DFT results

## orthorhombic strontium metatantalate (SrTa$_{2}$O$_{6}$) [Pbcn, no. 60]
HSE06 hybrid DFT results
cell volume V (Z = 4): 486.0 Å³

## Cu2ZnSiS2Se2 [C2]
r2SCAN+SOC results
unit cell volume: 310.8 Å³
number of formula units Z: 2

## orthorhombic barium indium telluride (BaIn$_{2}$Te$_{4}$) [Cccm, no. 66]
r2SCAN meta-GGA results
unit cell volume: 1093 Å³
number of formula units Z: 4

## hexagonal magnesium hafnate (MgHfO$_{3}$) [P6$_{3}$/mmc, no. 194]
r2SCAN meta-GGA results
cell volume (Z = 2): 113.1 Å³

## inverse Heusler CoFe$_{2}$Ga
DFT (PBEsol) results
unit cell volume: 179.0 Å³
number of formula units Z: 4
volume per atom: 11.19 Å³

## Ni3Sn [P63/mmc]
PET-OMat-S (machine-learned potential) results
volume of the unit cell (Z = 2): 103.2 Å³

## NaCuSe [P4/nmm]
r2SCAN+rVV10 results
cell volume: 110.1 Å³
number of atoms in the cell: 6

## orthorhombic zirconium tin telluride (ZrSnTe$_{4}$) [Cmc2$_{1}$, no. 36]
r2SCAN+rVV10 results
cell volume V (Z = 4): 771.6 Å³

## orthorhombic molybdenum aluminum silicide (MoAlSi) [Fdd2, no. 43]
optB88-vdW results
unit cell volume: 349.0 Å³
number of atoms in the cell: 24

## rhombohedral magnesium scandium tin oxide (MgSc$_{2}$SnO$_{6}$) [R3, no. 146]
MACE-MPA-0 (machine-learned potential) results
volume of the unit cell (hexagonal axes, 30 atoms): 356.3 Å³

## monoclinic C$_{10}$H$_{9}$N$_{3}$O$_{2}$ [P2$_{1}$, no. 4]
r2SCAN+rVV10 results
volume of the conventional unit cell: 447.4 Å³
number of atoms in the cell: 48

## orthorhombic FO$_{3}$SnV [Pmn2$_{1}$, no. 31]
r2SCAN+rVV10 results
unit-cell volume: 137.5 Å³
number of atoms in the cell: 12

## rock-salt yttrium monosulfide [Fm$\bar{3}$m, no. 225]
RPBE results
unit-cell volume: 173.3 Å³
number of formula units Z: 4

## Pt4BiSb3As4 [R3]
DFT (PBEsol) results
volume of the unit cell (hexagonal axes, 36 atoms): 734.8 Å³

## monoclinic vanadium tungsten oxide (V$_{2}$WO$_{8}$) [C2, no. 5]
r2SCANh results
conventional cell volume (Z = 2): 273.2 Å³

## Hf3CuAl3Si2 [P-62m]
SCAN+rVV10 results
volume of the conventional unit cell: 142.2 Å³
number of atoms in the cell: 9